Computed values

Task: estimate the r2SCAN result for rhombohedral Rh₃GaNa₄S₈ [R-3m].
Answer: mh (∥ ab) 1.4 mₑ and hole effective mass along the c axis 2.5 mₑ

Q: What does r2SCAN give for Ca6CoN5 [P63/mcm] (at 300 K)?
A: The cubic force at classical thermal amplitudes (% of harmonic) is 18, the four-phonon percentage of the total scattering rate of heat-carrying phonons is 9 and the 100 × κC/(κP + κC) is 10.

Q: What does r2SCAN + spin-orbit coupling give for monoclinic LiBrF₄ [C2/c]?
A: The r2SCAN-calculated gap including spin-orbit effects is 3.54 eV.

Task: estimate the HSE06 + spin-orbit coupling result for mobile electrons in monoclinic LaSe₂ [P2₁/c].
Answer: absolute Seebeck coefficient S(T = 300 K) at doping level N = 1e+18 cm⁻³ -366 μV K⁻¹, absolute Seebeck coefficient S(T = 300 K) at doping level N = 1e+19 cm⁻³ -178 μV K⁻¹ and absolute Seebeck coefficient S(T = 300 K) at doping level N = 1e+20 cm⁻³ -54 μV K⁻¹

Q: What does r2SCAN give for the CdS(000-1)–LaIr₂ interface?
A: The specific interface energy γi is -0.65 J/m².

Q: What does r2SCAN+U give for monoclinic V₂Nb₂MgO₈ [C2]?
A: The single-crystal elastic constant C11 is 211 GPa, the single-crystal elastic constant C12 is 58.7 GPa, the single-crystal elastic constant C13 is 79.1 GPa, the single-crystal elastic constant C22 is 84.9 GPa, the single-crystal elastic constant C23 is 81.2 GPa and the single-crystal elastic constant C33 is 259 GPa.

Q: What does r2SCAN give for Sc3SiC [P4/mbm]?
A: The plasma frequency ωp is 2.92 eV, the √⟨v_F²⟩ is 3.33 ×10⁵ m/s, the electrical resistivity times electron MFP is 20.2 ×10⁻¹⁶ Ω m², the ħω_p,min is 2.80 eV, the maximum plasma frequency is 3.16 eV and the ρ0λ along the best axis is 16.8 ×10⁻¹⁶ Ω m².

Q: What does r2SCAN+rVV10 give for trigonal Y₂CI₂ [P-3m1]?
A: The calculated band gap of the monolayer is 0.83 eV, the calculated lowest single-layer direct bandgap is 1.17 eV and the calculated monolayer band gap with spin-orbit coupling is 0.59 eV.